First-principles data

tetragonal ClINiO2Sr2 (I4mm) / DFT (PBEsol) / cell volume V (Z = 2) 278.0 Å³
orthorhombic CdMg2Se4Zn (Amm2) / hybrid DFT (HSE06) / volume of the conventional unit cell 418.0 Å³ / number of formula units Z 2
tetragonal NiRuSi2 (P4/mmm) / SevenNet-l3i5 (machine-learned potential) / volume of the conventional unit cell (4 atoms) 48.29 Å³
hexagonal FeZn3 (P6_3/mmc) / DFT (r2SCAN) / unit cell volume (16 atoms) 209.8 Å³
MnO (R-3m) / DFT-LDA / conventional cell volume (hexagonal axes) 59.86 Å³ / number of atoms in the cell 6
tetragonal Fe2MnNi (I4/mmm) / DFT (PBEsol) (remark: doubtful) / cell volume V 85.33 Å³ / number of atoms in the cell 8
cubic Ge2S6ScTa (Fm-3m) / DFT (PBE) / volume of the unit cell (Z = 4) 916.2 Å³ / volume per atom 22.90 Å³
CuZr (Cm) / DFT (r2SCAN) / unit-cell volume (16 atoms) 277.7 Å³ / volume per atom 17.35 Å³
monoclinic ordered Hg0.25Zn0.75S (Cm) / Stillinger-Weber (force field) / cell volume V (16 atoms) 338.7 Å³ / volume per atom 21.17 Å³
rhombohedral CoFe3Lu2 (R-3m) / DFT (PBE) / cell volume (hexagonal axes, 18 atoms) 275.6 Å³
SbNi3 (Pmmn) / MACE-MPA-0 (machine-learned potential) / unit cell volume 102.9 Å³ / number of formula units Z 2
rhombohedral IrK3LaO6 (R-3c) / DFT (r2SCAN) / cell volume V (hexagonal axes, Z = 6) 1118 Å³
Fe2NiAl3 (P2/m) / DFT (r2SCAN) / unit-cell volume (Z = 1) 72.90 Å³ / volume per atom 12.15 Å³
Li31Zr16N31 (P3m1) / DFT (r2SCAN) / volume of the conventional unit cell (78 atoms) 808.9 Å³
cubic AlNi2Sc (Fm-3m) / DFT (r2SCAN) / cell volume (16 atoms) 216.8 Å³
rhombohedral GeMgN2 (R-3m) / PET-OMat-S+D3(BJ) (machine-learned potential) / cell volume V (hexagonal axes, Z = 3) 113.0 Å³ / volume per atom 9.418 Å³